Calculated properties

PET-MAD-S 1.6+D3(BJ) (machine-learned potential) predicts that trigonal ordered Hf0.5Ti0.5GeC2 (P3m1, trigonal) has a shear modulus (Hill average) of 61.30 GPa, a Young's modulus (Hill average) of 161.6 GPa, an elastic constant C11 of 280.8 GPa, an elastic constant C12 of 90.24 GPa, an elastic constant C13 of 71.23 GPa and an elastic constant C33 of 304.7 GPa.